full matrix elements in PBEsol, on HSE06's bands predicts that Mg$_2$O$_3$Zn in No. 71 (carriers: electrons) has an electron mobility from full matrix elements of 230 cm²/(V s).